Calculated properties

| Compound | Symmetry | Functional | Result |
|---|---|---|---|
| FeRh₃Ga₂ | P4/mmm | r2SCAN | electrons per atom (filled shells, Ga 4p) 2.1; band centre from the Fermi level (filled shells, Ga 4p) -4.77 eV |
| NiPSe | Pmn2₁ | r2SCAN | electrons per atom (filled shells, P 3p) 3.4; band centre from the Fermi level (filled shells, P 3p) -4.42 eV; electrons per atom (filled shells, Ni 3d) 8.7; band centre from the Fermi level (filled shells, Ni 3d) -2.89 eV; electrons per atom (filled shells, Se 4p) 4.3; band centre from the Fermi level (filled shells, Se 4p) -4.54 eV |
| C₁₆H₂₈Cl₆MnN₄ | P-1 | r2SCAN+rVV10 | electrons per atom (filled shells, C 2p) 2.8; band centre from the valence band top (filled shells, C 2p) -5.63 eV; electrons per atom (filled shells, Cl 3p) 5.7; band centre from the valence band top (filled shells, Cl 3p) -2.34 eV |
| CsRb(NH₂)₂ | Pm | r2SCAN+rVV10 | electrons per atom (filled shells, Cs 5p) 5.9; band centre from the valence band top (filled shells, Cs 5p) -8.05 eV; electrons per atom (filled shells, Rb 4p) 6.0; band centre from the valence band top (filled shells, Rb 4p) -10.86 eV; electrons per atom (filled shells, N 2p) 4.5; band centre from the valence band top (filled shells, N 2p) -2.42 eV |
| La6Al2C | Fm-3m | r2SCAN | electrons per atom (filled shells, C 2p) 2.9; band centre from the Fermi level (filled shells, C 2p) -2.49 eV |
| LaAu₉Zn₃ | C2/m | r2SCAN | electrons per atom (filled shells, Zn 3d) 10; band centre from the Fermi level (filled shells, Zn 3d) -7.80 eV |
| CsKPtBi2 | Pmma | r2SCAN+rVV10 | electrons per atom (filled shells, Bi 6s) 1.8; band centre from the valence band top (filled shells, Bi 6s) -10.63 eV; electrons per atom (filled shells, Bi 6p) 3.7; band centre from the valence band top (filled shells, Bi 6p) -2.08 eV |
| BaCa2BiAs | P4mm | r2SCAN+rVV10 | electrons per atom (filled shells, As 4s) 1.8; band centre from the valence band top (filled shells, As 4s) -9.09 eV; electrons per atom (filled shells, As 4p) 5.0; band centre from the valence band top (filled shells, As 4p) -1.00 eV |
| Ta₂Pd₉Sn | P4/mmm | r2SCAN | electrons per atom (filled shells, Sn 5p) 2.7; band centre from the Fermi level (filled shells, Sn 5p) -3.95 eV |
| Pd₈Sb | I4/mmm | r2SCAN | electrons per atom (filled shells, Pd 4d) 9.3; band centre from the Fermi level (filled shells, Pd 4d) -2.55 eV; electrons per atom (filled shells, Sb 5s) 1.5; band centre from the Fermi level (filled shells, Sb 5s) -10.26 eV; electrons per atom (filled shells, Sb 5p) 3.0; band centre from the Fermi level (filled shells, Sb 5p) -4.90 eV |
| bismuth zinc oxyborate (Bi₂ZnB₂O₇) | Pba2 | r2SCAN | electrons per atom (filled shells, B 2p) 1.0; band centre from the valence band top (filled shells, B 2p) -5.28 eV; electrons per atom (filled shells, O 2p) 5.0; band centre from the valence band top (filled shells, O 2p) -3.07 eV |
| LiRhCu₆ | P-6m2 | r2SCAN | electrons per atom (filled shells, Rh 4d) 8.6; band centre from the Fermi level (filled shells, Rh 4d) -2.41 eV; electrons per atom (filled shells, Cu 3d) 9.8; band centre from the Fermi level (filled shells, Cu 3d) -2.83 eV |
| Ti2WRh9 | P4/mmm | r2SCAN | electrons per atom (filled shells, Ti 3d) 2.7; band centre from the Fermi level (filled shells, Ti 3d) -2.41 eV; electrons per atom (filled shells, W 5d) 4.7; band centre from the Fermi level (filled shells, W 5d) -3.60 eV; electrons per atom (filled shells, Rh 4d) 8.2; band centre from the Fermi level (filled shells, Rh 4d) -3.01 eV |
| PdNpI6 | C2/m | r2SCAN+rVV10 | electrons per atom (filled shells, Pd 4d) 9.1; band centre from the valence band top (filled shells, Pd 4d) -2.00 eV; electrons per atom (filled shells, Np 6d) 2.3; electrons per atom (filled shells, Np 5f) 4.0; band centre from the valence band top (filled shells, Np 5f) -0.82 eV; electrons per atom (filled shells, I 5p) 5.1 |
| Cr₂Co₅Ni₄ | C2/m | r2SCAN | electrons per atom (filled shells, Cr 3d) 5.1; band centre from the Fermi level (filled shells, Cr 3d) -2.29 eV; electrons per atom (filled shells, Co 3d) 7.7; band centre from the Fermi level (filled shells, Co 3d) -2.89 eV; electrons per atom (filled shells, Ni 3d) 8.8; band centre from the Fermi level (filled shells, Ni 3d) -2.33 eV |
| CaAu₃Al₇ | R-3c | r2SCAN | electrons per atom (filled shells, Au 5d) 9.5; band centre from the Fermi level (filled shells, Au 5d) -5.98 eV; electrons per atom (filled shells, Al 3p) 2.3; band centre from the Fermi level (filled shells, Al 3p) -3.68 eV |
| Tl₃CrS₃ | P2₁/m | r2SCAN+rVV10 | electrons per atom (filled shells, Tl 6s) 1.7; band centre from the valence band top (filled shells, Tl 6s) -4.98 eV; electrons per atom (filled shells, Tl 6p) 1.1; electrons per atom (filled shells, Cr 3d) 4.7; band centre from the valence band top (filled shells, Cr 3d) -2.37 eV; electrons per atom (filled shells, S 3p) 4.7 |
| BaCaMgSbP | Cmc2₁ | r2SCAN+rVV10 | electrons per atom (filled shells, Ba 5p) 6.0; band centre from the valence band top (filled shells, Ba 5p) -13.28 eV; electrons per atom (filled shells, Sb 5s) 1.8; band centre from the valence band top (filled shells, Sb 5s) -8.39 eV; electrons per atom (filled shells, Sb 5p) 5.0; band centre from the valence band top (filled shells, Sb 5p) -1.44 eV |
| CePtZn | Pnma | r2SCAN | electrons per atom (filled shells, Ce 5d) 2.4; band centre from the Fermi level (filled shells, Ce 5d) -2.67 eV; electrons per atom (filled shells, Ce 4f) 1.2; band centre from the Fermi level (filled shells, Ce 4f) -0.30 eV; electrons per atom (filled shells, Pt 5d) 9.0; band centre from the Fermi level (filled shells, Pt 5d) -3.49 eV |
| LaRh₃Pd₂ | P6/mmm | r2SCAN | electrons per atom (filled shells, La 5d) 2.0; band centre from the Fermi level (filled shells, La 5d) -2.54 eV; electrons per atom (filled shells, La 4f) 0.2; band centre from the Fermi level (filled shells, La 4f) -1.94 eV; electrons per atom (filled shells, Rh 4d) 8.2; band centre from the Fermi level (filled shells, Rh 4d) -2.26 eV |
| C4H8F2O6Pb2S2 | C2/c | r2SCAN+rVV10 | electrons per atom (filled shells, F 2p) 5.6; band centre from the valence band top (filled shells, F 2p) -3.00 eV |
| Mg₃Ag₂Zn₇ | R-3m | r2SCAN | electrons per atom (filled shells, Ag 4d) 9.9; band centre from the Fermi level (filled shells, Ag 4d) -5.49 eV; electrons per atom (filled shells, Zn 3d) 10; band centre from the Fermi level (filled shells, Zn 3d) -7.92 eV |
| C₄H₆CuO₆ | P2₁/c | r2SCAN+rVV10 | electrons per atom (filled shells, O 2p) 4.7; band centre from the valence band top (filled shells, O 2p) -4.05 eV |
| LaY7O12 | C2/c | r2SCAN | electrons per atom (filled shells, La 5d) 1.2; band centre from the valence band top (filled shells, La 5d) -1.96 eV; electrons per atom (filled shells, La 4f) 0.3; band centre from the valence band top (filled shells, La 4f) -0.86 eV; electrons per atom (filled shells, Y 4d) 1.2; band centre from the valence band top (filled shells, Y 4d) -1.89 eV |
| Au₄GaAl | P4/mmm | r2SCAN | electrons per atom (filled shells, Au 5d) 9.6; band centre from the Fermi level (filled shells, Au 5d) -5.01 eV; electrons per atom (filled shells, Ga 4s) 1.4; band centre from the Fermi level (filled shells, Ga 4s) -6.29 eV; electrons per atom (filled shells, Ga 4p) 2.3; band centre from the Fermi level (filled shells, Ga 4p) -4.43 eV |
| Sr2RuCu3Ge4 | P-4m2 | r2SCAN | electrons per atom (filled shells, Ge 4p) 3.2; band centre from the Fermi level (filled shells, Ge 4p) -3.07 eV |
| Sr₂AuSi | Amm2 | r2SCAN | electrons per atom (filled shells, Au 5d) 9.7; band centre from the Fermi level (filled shells, Au 5d) -5.08 eV; electrons per atom (filled shells, Si 3p) 3.9; band centre from the Fermi level (filled shells, Si 3p) -2.01 eV |
| NiRhTe₄ | P2/m | r2SCAN+rVV10 | electrons per atom (filled shells, Te 5p) 4.1; band centre from the Fermi level (filled shells, Te 5p) -3.42 eV |
| Ca₂CoTeO₆ | P2₁/c | r2SCAN+U | electrons per atom (filled shells, Co 3d) 7.2; band centre from the valence band top (filled shells, Co 3d) -2.62 eV; electrons per atom (filled shells, Te 5s) 0.7; band centre from the valence band top (filled shells, Te 5s) -9.82 eV; electrons per atom (filled shells, Te 5p) 1.2; band centre from the valence band top (filled shells, Te 5p) -5.92 eV |
| La2Pd8P | Amm2 | r2SCAN | electrons per atom (filled shells, La 5d) 1.9; band centre from the Fermi level (filled shells, La 5d) -2.88 eV; electrons per atom (filled shells, La 4f) 0.2; band centre from the Fermi level (filled shells, La 4f) -2.23 eV; electrons per atom (filled shells, Pd 4d) 9.3; band centre from the Fermi level (filled shells, Pd 4d) -3.02 eV |
| KCrV₂O₇ | P2/c | r2SCAN+U | electrons per atom (filled shells, O 2p) 4.8; band centre from the valence band top (filled shells, O 2p) -3.29 eV |
| Zr₂NiZn | P4/mmm | r2SCAN | electrons per atom (filled shells, Zr 4d) 3.3; band centre from the Fermi level (filled shells, Zr 4d) -2.05 eV; electrons per atom (filled shells, Ni 3d) 8.8; band centre from the Fermi level (filled shells, Ni 3d) -2.29 eV; electrons per atom (filled shells, Zn 3d) 9.9; band centre from the Fermi level (filled shells, Zn 3d) -7.38 eV |